DFT results

At the r2SCAN shifted to the HSE06 gap level, K3ReClF6 (space group P4/mbm) shows an onset of direct absorption at 1 per μm of 6.09 eV, a calculated onset above band gap of 1.97 eV, an onset of direct absorption at 10 per μm of 7.92 eV, a direct absorption at 589 nm of 0.00 per μm and an efficiency of an ideal solar cell 0.5 μm thick by direct absorption of 0.0 %. According to r2SCAN shifted to the HSE06 gap with spin–orbit coupling, CsPb2GaF8 (space group P-1) has an onset of direct absorption at 1 per μm of 5.56 eV, a calculated onset above band gap of 0.17 eV, an onset of direct absorption at 10 per μm of 5.84 eV, a direct absorption at 589 nm of 0.00 per μm and an efficiency of an ideal solar cell 0.5 μm thick by direct absorption of 0.0 %. According to r2SCAN shifted to the HSE06 gap, RbK(OH)Cl (space group P21/m) has an onset of direct absorption at 1 per μm of 5.56 eV, a calculated onset above band gap of 0.15 eV, an onset of direct absorption at 10 per μm of 7.15 eV, a direct absorption at 589 nm of 0.00 per μm and an efficiency of an ideal solar cell 0.5 μm thick by direct absorption of 0.0 %. At the r2SCAN shifted to the HSE06 gap level, Sr4N2HBr (space group R-3m) shows an onset of direct absorption at 1 per μm of 2.94 eV, a calculated onset above band gap of 0.05 eV, an onset of direct absorption at 10 per μm of 3.30 eV, a direct absorption at 589 nm of 0.00 per μm and an efficiency of an ideal solar cell 0.5 μm thick by direct absorption of 5.3 %. At the r2SCAN+U shifted to the HSE06 gap level, MgGaVO4 (space group Imma) shows an onset of direct absorption at 1 per μm of 3.32 eV, a calculated onset above band gap of 0.29 eV, an onset of direct absorption at 10 per μm of 5.34 eV, a direct absorption at 589 nm of 0.00 per μm and an efficiency of an ideal solar cell 0.5 μm thick by direct absorption of 1.6 %. According to r2SCAN shifted to the HSE06 gap, SrErIO6 (space group P-31c) (remark: 4f levels left out) has an onset of direct absorption at 1 per μm of 5.11 eV, a calculated onset above band gap of 0.57 eV, an onset of direct absorption at 10 per μm of 5.56 eV, a direct absorption at 589 nm of 0.00 per μm and an efficiency of an ideal solar cell 0.5 μm thick by direct absorption of 0.0 %. At the r2SCAN+rVV10 shifted to the HSE06 gap level, C5H5NO4S (space group P212121) shows an onset of direct absorption at 1 per μm of 5.19 eV, a calculated onset above band gap of 0.02 eV, an onset of direct absorption at 10 per μm of 5.28 eV, a direct absorption at 589 nm of 0.00 per μm and an efficiency of an ideal solar cell 0.5 μm thick by direct absorption of 0.0 %.